HSE06 predicts that Ag$_3$Ir$_5$S$_9$ in P31m has a volume of 19 Å3/atom.

PBEsol predicts that CoRuNiAl in P4/mmm (2 + 2 superlattice) has a volume of 12 Å3/atom.

HSE06 gives Zn6S2Te3Se in P1 a volume of 25 Å3/atom.

r2SCAN gives AlB$_4$N$_5$ in Imm2 (under biaxial strain of -1% in the (001) plane) a volume of 7 Å3/atom.

MACE-MPA-0 (machine-learned potential) gives AgCuIn$_2$Se$_2$Te$_2$ in C2 a volume of 30 Å3/atom.

r2SCAN+U gives Bi2CoPd3O8 in P-1 a volume of 12 Å3/atom.

PBEsol predicts that O$_3$RuSb in Pm-3m has a volume of 12 Å3/atom.

r2SCAN+rVV10 gives CsHgI$_6$Y in C2 a volume of 48 Å3/atom.

r2SCAN gives Pt$_3$SiY$_2$ in P2$_1$/m a volume of 19 Å3/atom.

SCAN predicts that CaAuCuSi2 in I-4m2 has a volume of 17 Å3/atom.

r2SCAN predicts that CuOPbTe in P4/nmm has a volume of 22 Å3/atom.

r2SCAN gives maximum microcline (AlKO$_8$Si$_3$) a volume of 14 Å3/atom.